Within r2SCAN, Ba<sub>3</sub>PdSn<sub>3</sub> (space group C2/m) is found to have a unit-cell volume (28 atoms) of 982.0 Å³. Within rev-vdW-DF2, Re$_4$Se$_5$Te$_3$ (space group P3m1, No. 156) (remark: doubtful: it relaxed to a cell whose proportions differ from the given one's by over 8%) is found to have a unit-cell volume (12 atoms) of 260.4 Å³. AlRu (space group R-3m) was studied in r2SCAN, where its unit-cell volume (hexagonal axes) equals 83.28 Å³ and its number of atoms in the cell equals 6. CsTlSe (space group P4/nmm) was studied in SCAN, where its unit-cell volume (6 atoms) equals 231.9 Å³. Cs2FeVF6 (space group C2) was studied in r2SCAN+U, where its unit-cell volume equals 739.2 Å³, its number of atoms in the cell equals 40 and its volume per atom equals 18.48 Å³. Within PET-MAD-S 1.6 (machine-learned potential), Ta<sub>2</sub>Pd (space group P4/nmm) is found to have a unit-cell volume (Z = 2) of 101.8 Å³. Within r2SCAN+D4, WTe<sub>2</sub> (space group Pnma) is found to have a unit-cell volume of 318.7 Å³, a number of atoms in the cell of 12 and a volume per atom of 26.56 Å³. Ti<sub>3</sub>SiC<sub>2</sub> MAX phase was studied in PBEsol, where its unit-cell volume (12 atoms) equals 140.9 Å³. Within r2SCAN, MoGe2 (space group P6222) is found to have a unit-cell volume of 135.3 Å³ and a number of atoms in the cell of 9. Ba<sub>3</sub>OS<sub>2</sub> (space group P-3m1) was studied in LAK, where its unit-cell volume (Z = 1) equals 177.0 Å³ and its volume per atom equals 29.50 Å³. Within r2SCAN, Sr<sub>6</sub>Al<sub>7</sub>O<sub>16</sub>F (space group I-42d) is found to have a unit-cell volume of 1867 Å³, a number of formula units Z of 4 and a volume per atom of 15.56 Å³. WICl<sub>3</sub> (space group C2/m) was studied in HSEsol, where its unit-cell volume equals 572.0 Å³, its number of formula units Z equals 4 and its volume per atom equals 28.60 Å³. Within PET-MAD-S 1.6 (machine-learned potential), R8 Ge (space group R-3) is found to have a unit-cell volume (hexagonal axes, 24 atoms) of 502.5 Å³ and a volume per atom of 20.94 Å³. ZnSiPAs (space group I212121) was studied in LDA, where its unit-cell volume equals 316.8 Å³, its number of atoms in the cell equals 16 and its volume per atom equals 19.80 Å³. BaSr3Cu8O16 (space group P-4) was studied in r2SCAN, where its unit-cell volume equals 344.4 Å³ and its number of formula units Z equals 1. wurtzite InP (space group P6<sub>3</sub>mc) was studied in PET-OMAD-S (machine-learned potential), where its unit-cell volume equals 101.7 Å³ and its number of atoms in the cell equals 4. CuOsO<sub>3</sub> (space group R-3c) was studied in HSE06, where its unit-cell volume (hexagonal axes, 30 atoms) equals 309.3 Å³. WCu<sub>3</sub> (space group Pmm2) was studied in EAM (force field), where its unit-cell volume (4 atoms) equals 53.68 Å³ and its volume per atom equals 13.42 Å³. Within PBE, full-Heusler MnCo<sub>2</sub>Sb is found to have a unit-cell volume (Z = 4) of 218.0 Å³. LuPO<sub>4</sub> (space group Cmcm) was studied in r2SCAN, where its unit-cell volume (Z = 4) equals 279.4 Å³. NiP2O6 (space group C2/c) was studied in r2SCAN+U, where its unit-cell volume equals 399.2 Å³ and its number of atoms in the cell equals 36. Within LDA, CdZnO<sub>2</sub> (space group P-4m2) is found to have a unit-cell volume of 53.94 Å³ and a number of formula units Z of 1. Ba5SrGaBiO2 (space group Pmm2) was studied in r2SCAN+rVV10, where its unit-cell volume equals 309.0 Å³, its number of formula units Z equals 1 and its volume per atom equals 30.90 Å³. Within r2SCAN, Nb<sub>3</sub>WMo<sub>4</sub> (space group P4/mmm) is found to have a unit-cell volume of 131.5 Å³ and a number of atoms in the cell of 8. Within r2SCANh, LiHg<sub>2</sub>TlS<sub>4</sub> (space group I-42m) is found to have a unit-cell volume of 395.3 Å³ and a number of atoms in the cell of 16. Within r2SCAN, TiTaNbRh (space group F-43m) is found to have a unit-cell volume of 257.9 Å³ and a number of formula units Z of 4. Within PET-OMAD-S (machine-learned potential), Sc<sub>2</sub>Pd<sub>3</sub>Au<sub>4</sub> (space group C2/m) is found to have a unit-cell volume of 295.0 Å³, a number of atoms in the cell of 18 and a volume per atom of 16.39 Å³. Mg10SeSTe8 (space group C222) was studied in PET-OMat-S+D3(BJ) (machine-learned potential), where its unit-cell volume equals 1239 Å³, its number of atoms in the cell equals 40 and its volume per atom equals 30.97 Å³. Within SevenNet-0 (machine-learned potential), B2 ScCu (space group Pm-3m) is found to have a unit-cell volume of 34.49 Å³, a number of atoms in the cell of 2 and a volume per atom of 17.24 Å³. Within PET-OMAD-S (machine-learned potential), Nb2Ge3C5 (space group R3m) is found to have a unit-cell volume (hexagonal axes) of 385.2 Å³, a number of formula units Z of 3 and a volume per atom of 12.84 Å³. zinc-blende CdTe (space group F-43m) was studied in r2SCAN-L, where its unit-cell volume equals 285.1 Å³ and its number of atoms in the cell equals 8. Within r2SCAN+SOC, K<sub>4</sub>Cd<sub>4</sub>As<sub>2</sub>BiSb (space group I4mm) is found to have a unit-cell volume of 726.1 Å³ and a number of formula units Z of 2.